DFT results

r²SCAN+rVV10 with HSE06 band edges gives the V_S defect in BiSnBS4 (P2_1) (2a site (0.1, 0.48, 0.92), most favorable growth conditions for the defect) (remark: further charges may be stable) a defect formation energy ΔH_D,q (q = +2, E_F = E_V) of -0.17 eV, a defect formation energy ΔH_D,q (q = +1, E_F = E_V) of 0.58 eV and a defect formation energy ΔH_D,q (q = 0, E_F = E_V) of 1.40 eV.
DFT-LDA predicts that a 2D sheet of BSe (bilayer, 180° twist, Se on top of Se) has a bilayer E_bind per unit area of 0.059 J/m^2.
hybrid DFT (HSE06) predicts that Na2Ca3Si6O16 (P-1) has a calculated band gap of 6.09 eV.
r²SCAN+U gives corkite (PbFe3(PO4)(SO4)(OH)6) an EFG V_zz (Pb) of -16.6 ×10²¹ V/m², a quadrupole asymmetry parameter for lead of 0.12, an EFG V_zz (Fe) of 3.16 ×10²¹ V/m², a quadrupole asymmetry parameter for iron of 0.20, an EFG V_zz (P) of -2.48 ×10²¹ V/m² and a quadrupole asymmetry parameter for phosphorus of 0.04.
r²SCAN+rVV10 gives an I4/mmm Y2BiO2(101)/Fm-3m Cs2ZrCl6(100) stack a closest atomic contact across the interface of 2.86 Å and a dipole potential step across the interface of 0.05 eV.
r²SCAN+rVV10 predicts that a P6_3mc ZnO(10-10)/P4_2/mnm SnO2(110) stack has a work of separation per unit area of 1.40 J/m^2, a closest atomic contact across the interface of 1.87 Å and a dipole potential step across the interface of -1.29 eV.
r²SCAN+rVV10 gives SrLaCuTe2S (Cmcm) a Sr phonon band center of 96 cm^-1, a La phonon band center of 113 cm^-1, a Cu phonon band center of 90 cm^-1, a Te phonon band center of 103 cm^-1 and a S phonon band center of 204 cm^-1.
DFT (r2SCAN) gives Ca4MgNb3N8 (R-3m) an EFG V_zz (Mg) of 0.12 ×10²¹ V/m², a quadrupole asymmetry parameter for magnesium of 0.00, a Mg quadrupolar coupling magnitude of 0.555 MHz, a highest zero-field quadrupole resonance frequency of the Mg nuclei of 0.167 MHz, an EFG V_zz (Nb) of 5.20 ×10²¹ V/m² and a quadrupole asymmetry parameter for niobium of 0.06.
r²SCAN with spin-orbit coupling predicts that BiScO3 (R3c) has a r2SCAN+SOC band gap of 3.14 eV.
r²SCAN with HSE06 band edges gives the Ni_Hf defect in monoclinic HfO2 (P2_1/c) a transition level (+2/0) above E_v of 0.70 eV, a transition level (+2/0) below E_c of 4.99 eV, an acceptor level (0/-1) above E_v of 1.40 eV, an acceptor level (0/-1) below E_c of 4.28 eV, a double acceptor level (-1/-2) above E_v of 1.81 eV and a double acceptor level (-1/-2) below E_c of 3.88 eV.
r²SCAN+rVV10 gives CuAsF5 (C2/c) a bulk-to-shear modulus ratio of 1.99, a compressional wave velocity of 3.37 km s⁻¹, a transverse sound velocity of 1.85 km s⁻¹, a Debye velocity of 2.06 km s⁻¹, a Debye temperature (Θ_D) of 260 K and a minimum lattice thermal conductivity κ_min of 0.71 W/mK.
hybrid DFT (HSE06) gives GaSeF (P6_3mc) a calculated min. direct gap of 1.371 eV and a reciprocal of the direction-averaged inverse hole effective mass of 0.210 m₀.
r²SCAN+rVV10 gives K3Tl3CdI8 (R-3m) a Bader volume averaged over K sites of 22.8 Å3, a Bader volume averaged over Tl sites of 34.2 Å3, a Bader volume averaged over Cd sites of 19.3 Å3 and a Bader volume averaged over I sites of 53.1 Å3.
a dielectric-dependent hybrid + spin-orbit coupling predicts that Ba0.5Pb0.5Hf0.5Ti0.5O3/SrHfxTi1−xO3 (x = 0.5), strained to KTaO3 (001) (remark: this method failed a lab check: barrier for electrons) has a CBM of SrHf0.5Ti0.5O3 relative to Ba0.5Pb0.5Hf0.5Ti0.5O3 of 0.380 eV.
HSE12s predicts that MgCdIn4Se8 (R3m) has a calculated min. direct gap of 0.605 eV.
DFT (r2SCAN) gives WV2B6 (P6/mmm) a ρ(300 K) of 20.1 μΩ cm.
r²SCAN+rVV10 predicts that Ba2Pb6La4V5S22 (P-1) has a magnetization M of 0.00 Bohr magnetons per atom.
r²SCAN+rVV10 gives C5H4CdN10 (P-1) an EFG V_zz (Cd) of -3.59 ×10²¹ V/m² and a quadrupole asymmetry parameter for cadmium of 0.95.
DFT (r2SCAN) gives EuPdTl2 (Cmcm) a colour parameter L* of 80, a CIELAB red-green coordinate a* of -3, a colour coordinate b* of 4 and a colour coordinate C* (CIELAB) of 4.
AM05 gives Zr6WPt (I4/mmm) (-2.4% uniaxial strain along [110], other dimensions held) a density of states N(E) averaged over approximately E_F ± 0.2 eV of 1.105 states/eV per atom.
DFT (PBEsol) predicts that a (11-20)-cut slab of V2IrC (thickness ≈ 7 Å, indices referred to the ordered cell) has a work function φ of 4.22 eV.
hybrid DFT (HSE06) predicts that KNaCu2TeSe (P3m1) ((1,1) superlattice) has a calculated band gap of 0.91 eV.
DFT (r2SCAN) gives ScHf3Zr2N6 (C2/m) a Sc 3d partial density of states at the Fermi level per eV per Sc atom of 0.39, a Hf 5d partial density of states at the Fermi level per eV per Hf atom of 0.39, a Zr 4d partial density of states at the Fermi level per eV per Zr atom of 0.56 and a N 2p partial density of states at the Fermi level per eV per N atom of 0.091.
rVV10 predicts that Sb2S2Te (Cm) has a volume of 27.8 Å³ per atom.
DFT (r2SCAN) predicts that Th2Zn17-type Y2Fe17N3 has a G-modulus of 88.0 GPa, a Young's modulus of elasticity of 222 GPa, a Poisson's ratio of 0.26, a density of 7.08 g/cm³, a bulk modulus (K) of 154 GPa and a universal anisotropy index A^U of 0.05.
DFT (r2SCAN) gives Y3CoAl3Sn2 (P-62m) a G-modulus of 59.9 GPa, a Young's modulus of elasticity of 144 GPa, a Poisson's ratio of 0.20, a density of 5.55 g/cm³, a bulk modulus (K) of 78.6 GPa and a universal anisotropy index A^U of 0.43.
r²SCAN+rVV10 predicts that Ag2ZnSnTe3S (Cm) has an absorptive part of the interband relative permittivity at 3 eV of 6.1 and an absorptive part of the interband relative permittivity at 5 eV of 10.
hybrid DFT (HSE06) predicts that CoV2S6 (C2/m) has a calculated band gap of 0.00 eV.
DFT (r2SCAN) gives BaPt4Al4 (I4/m) an elastic stiffness C16 of 3.4 GPa.
DFT (r2SCAN) gives Sc4Mg3Hf (P4/mmm) (remark: metallic, and in good metals electrons carry most of the heat) a κ_el at 300 K from the Wiedemann–Franz relation of 16 W/mK, a bulk-to-shear modulus ratio of 1.68, a compressional wave velocity of 5.13 km s⁻¹, a transverse sound velocity of 2.95 km s⁻¹, a Debye velocity of 3.28 km s⁻¹, a Debye temperature (Θ_D) of 341 K and a minimum lattice thermal conductivity κ_min of 0.75 W/mK.
r²SCAN+rVV10 predicts that C8H17ClF2N3O2P (P-1) has a calculated band gap of 4.16 eV.
DFT (r2SCAN) gives Zr3O3N2 (Cmcm) a Bader volume averaged over Zr sites of 10.9 Å3, a Bader volume averaged over O sites of 16.5 Å3 and a Bader volume averaged over N sites of 16.2 Å3.